{"formula": "orthorhombic Ga2Zn2Hf", "sg": "No. 63", "xc": "r²SCAN", "imaginary part of the interband dielectric function at 0.5 eV": 36, "imaginary part of the interband dielectric function at 0.75 eV": 40, "imaginary part of the interband dielectric function at 1 eV": 38, "imaginary part of the interband dielectric function at 1.25 eV": 30, "imaginary part of the interband dielectric function at 1.5 eV": 27, "imaginary part of the interband dielectric function at 2 eV": 23}